[r2SCAN meta-GGA] CaPd₉As (calcium palladium arsenide) in #99: conventional cell volume = 177.3 Å³, number of atoms in the cell = 11
[HSE06 hybrid DFT] Fe₂SnPb intermetallic in #44: conventional cell volume (Z = 6) = 490.4 Å³
[r2SCAN meta-GGA] K2V3O8 in P4bm: conventional cell volume = 414.4 Å³, number of formula units Z = 2, volume per atom = 15.94 Å³
[DFT (PBEsol)] Mg₂LiTlSe₄ (magnesium lithium thallium selenide) in #8: conventional cell volume = 422.9 Å³, number of formula units Z = 2
[SevenNet-0+D3(BJ) (machine-learned potential)] Sb3AsO4F4 in P1: conventional cell volume (12 atoms) = 194.1 Å³
[DFT (PBEsol)] Sc₂Pd₂Sn intermetallic in #127: conventional cell volume = 184.7 Å³, number of formula units Z = 2
[PET-MAD-S 1.6 (machine-learned potential)] Cd2MgSe2Te in Imm2: conventional cell volume = 362.0 Å³, number of formula units Z = 2
[DFT (PBEsol)] In5NPSb3 in Cm: conventional cell volume (20 atoms) = 555.9 Å³, volume per atom = 27.80 Å³
[DFT (PBEsol)] Al5As2Sb3 in Cm: conventional cell volume (20 atoms) = 529.6 Å³
[WC] Ta2CrSi6 in C222: conventional cell volume = 245.6 Å³, number of atoms in the cell = 18
[r2SCAN meta-GGA] Mo₂Cr₃Fe intermetallic in #166: conventional cell volume (hexagonal axes, Z = 3) = 226.5 Å³
[r2SCAN+rVV10] BaCu2SiSe3S in P1: conventional cell volume = 191.6 Å³, number of atoms in the cell = 8
[r2SCAN meta-GGA] MnFe2Si in Fm-3m: conventional cell volume = 170.7 Å³, number of atoms in the cell = 16
[MACE-MPA-0 (machine-learned potential)] Y₃Ir₂NiAl₃ intermetallic in #189: conventional cell volume = 170.3 Å³, number of atoms in the cell = 9, volume per atom = 18.92 Å³
[r2SCAN meta-GGA] KBaInTe₂ (potassium barium indium telluride) in #160: conventional cell volume (hexagonal axes, Z = 3) = 640.3 Å³
[r2SCAN meta-GGA] Pt₂Cu intermetallic in #164: conventional cell volume (3 atoms) = 42.60 Å³
[r2SCAN meta-GGA] shandite-type Rh₃Pb₂Se₂: conventional cell volume (hexagonal axes) = 422.4 Å³, number of formula units Z = 3, volume per atom = 20.12 Å³
[optPBE-vdW] 1T-NbSe₂: conventional cell volume = 68.93 Å³, number of formula units Z = 1
[DFT (PBEsol)] Ti₁₃Si₄B₂₂ in #47: conventional cell volume (Z = 2) = 716.8 Å³
[DFT (PBE)] TiSiS₄ in #3: conventional cell volume = 567.1 Å³, number of formula units Z = 3
[r2SCAN+U] BaVO₃ (barium vanadium oxide) in #1: conventional cell volume = 326.0 Å³, number of atoms in the cell = 25
[DFT (PBEsol)] Zn₃Y intermetallic in #221: conventional cell volume = 73.60 Å³, number of formula units Z = 1
[r2SCAN meta-GGA] TiNb₂WC₄ (titanium niobium tungsten carbide) in #156: conventional cell volume (Z = 1) = 85.44 Å³
[PET-OMat-S (machine-learned potential)] LaCoIn₅ intermetallic in #123: conventional cell volume (7 atoms) = 168.0 Å³